Computed values

At the DFT-PBEsol level, Au3NbSe3Te [R3m] shows an orientationally averaged effective hole mass (harmonic average) of 0.359 m₀, a G_Hill of 18.66 GPa, an isotropic Young's modulus in the Voigt–Reuss–Hill (VRH) scheme of 47.58 GPa, an elastic constant C11 of 62.29 GPa and an elastic constant C12 of 22.42 GPa.

According to hybrid DFT (HSE06), a N-on-O antisite neighboring a H interstitial in sinoite (Si2N2O) has a binding energy of the complex (> 0 is attractive) for Fermi energy at the valence band edge of 0.50 eV, a binding energy of the complex (> 0 is attractive) for Fermi energy at mid-gap of 2.89 eV, a binding energy of the complex (> 0 is attractive) for Fermi energy at the conduction band edge of -0.52 eV and a binding energy of the complex (> 0 is attractive) for neutral defects of 5.18 eV.

According to r²SCAN+rVV10 with HSE06 band edges, BiITe on In2Se3-up has a conduction band lineup (top layer measured from the bottom layer) of 0.653 eV.

According to DFT (r2SCAN), Ba5Ag2F12 [C2/m] (remark: has imaginary modes) has a largest imaginary phonon frequency of -53 cm-1, a phonon cutoff frequency of 390 cm-1 and a zone-center wavenumber ν_LO of the highest longitudinal mode of 390 cm-1.

At the r²SCAN+rVV10 level, NiGaTe2 [I-42d] shows a principal EFG component V_zz at the Ni site of -1.28 ×10²¹ V/m², an EFG asymmetry parameter η at the Ni site of 0.00, a modulus of the nickel nuclear quadrupole coupling e²Qq/h of 5.03 MHz, a maximum nickel nuclear quadrupole resonance (NQR) frequency of 2.51 MHz, a principal EFG component V_zz at the Ga site of 0.21 ×10²¹ V/m² and an EFG asymmetry parameter η at the Ga site of 0.00.

According to rVV10, In2Ga2Se2STe [Cm] has a bulk modulus of 29 GPa.

According to DFT (r2SCAN), Mg3ZnIn2 [Ibam] has an imaginary part of the interband dielectric function at 0.5 eV of 51, an imaginary part of the interband dielectric function at 0.75 eV of 43, an imaginary part of the interband dielectric function at 1 eV of 34, an imaginary part of the interband dielectric function at 1.25 eV of 21, an imaginary part of the interband dielectric function at 1.5 eV of 44 and an imaginary part of the interband dielectric function at 2 eV of 40.

According to r²SCAN+rVV10, MgTeO3 [Pbca] has a shear modulus of 32 GPa and a Young's modulus E of 82 GPa.